First-principles data

Formula, Symmetry, System, Theory, Result
alpha-BiTaO₄, -, -, HSE06+D3, high-frequency dielectric constant ε∞ 5.05
Cu2FeAsO6, P1, at 600 K, r²SCAN+U, lattice component of thermal conductivity (κl) 3.3 W m-1 K-1; lattice thermal conductivity without isotope scattering 3.3 W m-1 K-1; polycrystalline lattice thermal conductivity (100 nm grain size) 2.8 W m-1 K-1; phonon thermal diffusivity Dph 0.84 mm²/s; heat capacity at constant volume (Cv) 3.91 MJ/(m³ K); mode-heat-capacity-weighted average anharmonic linewidth as a percentage of frequency 5.3
Tl₂CaBr₈, C2/m, -, HSE06, calculated Eg (direct) 2.33 eV; calculated SOC-corrected band gap 2.21 eV; calculated lowest direct energy gap with spin–orbit effects 2.21 eV
BaSr₂As, R3m, -, r²SCAN+rVV10, modulus of elasticity in shear 8.1 GPa; elastic modulus (E) 20.6 GPa; Poisson's ratio 0.28; calculated density 3.30 g/cm³; modulus of hydrostatic compression 14.7 GPa; AU 1.1